YNbRh2Bi2 (space group Pmn21) was studied in r2SCAN+SOC, where its SOC-corrected r2SCAN band gap equals 0.64 eV.
Within r2SCAN with HSE06 band edges, a Ti-on-Cu antisite in Rb2Cu2TiS4 (space group P42/mcm) (under the most favorable growth conditions for the defect) is found to have a defect formation enthalpy with the Fermi energy at midgap of 1.19 eV.
Within HSE06+SOC, n-type carriers in AgInP2Se6 (space group P-31c) is found to have a maximum S²σ/τ at 600 K for abs(S) ≥ 100 μV/K of 5.1 ×10¹⁰ W/(m K² s) and a maximum S²σ/τ at 900 K for abs(S) ≥ 100 μV/K of 10 ×10¹⁰ W/(m K² s).
NbMnCoRu (space group F-43m) was studied in r2SCAN+SOC, where its local orbital moment on Mn for spin quantisation along the a axis equals 0.011 μ_B, its local orbital moment on Co for spin quantisation along the a axis equals 0.044 μ_B and its local orbital moment on Ru for spin quantisation along the a axis equals -0.002 μ_B.
Within DFT (r2SCAN), LiAgTiF6 (space group P-31c) is found to have a valence-band separation Ev1 − Ev2 of 0.00 eV.
Within DFT (r2SCAN), Ba6Er2Ga4O15 (space group P2/c) is found to have an atomic volume of 16 Å³/atom.
AgZnInSe3 (space group I-42d) was studied in r2SCAN+rVV10, where its calculated band-gap energy equals 0.7 eV.
Within MS0, Nb2Si (space group I4/mcm) is found to have an atomic volume of 16 Å³/atom.
C3H5ClN2O (space group P21/c) was studied in r2SCAN+rVV10, where its C 2p electron count per atom (filled states) equals 2.7, its centroid of the occupied C 2p PDOS (E_VBM = 0) equals -5.00 eV, its H 1s electron count per atom (filled states) equals 0.6, its centroid of the occupied H 1s PDOS (E_VBM = 0) equals -6.92 eV, its O 2p electron count per atom (filled states) equals 4.5 and its centroid of the occupied O 2p PDOS (E_VBM = 0) equals -4.27 eV.
CdH2SCl2 (space group Cmc21) was studied in r2SCAN+rVV10, where its main component Vzz of the EFG tensor at Cd equals 5.47 ×10²¹ V/m², its EFG asymmetry (Cd) equals 0.80, its main component Vzz of the EFG tensor at H equals 1.89 ×10²¹ V/m², its EFG asymmetry (H) equals 0.07, its modulus of the hydrogen nuclear quadrupole coupling e²Qq/h equals 0.130 MHz and its highest nuclear quadrupole resonance frequency of hydrogen equals 0.100 MHz.
BaNbAs2 (space group R-3m) was studied in DFT (PBEsol) (remark: without LO-TO splitting), where its highest phonon wavenumber at q = 0 (without LO–TO splitting) equals 241 cm⁻¹.
Within r2SCAN+SOC, n-type carriers in α-SrTa2O6 is found to have a S at carrier concentration 1e+18 cm⁻³ and T = 900 K of -713 μV K⁻¹, a S at carrier concentration 1e+19 cm⁻³ and T = 900 K of -515 μV K⁻¹, a S at carrier concentration 1e+20 cm⁻³ and T = 900 K of -320 μV K⁻¹ and a S at carrier concentration 1e+21 cm⁻³ and T = 900 K of -146 μV K⁻¹.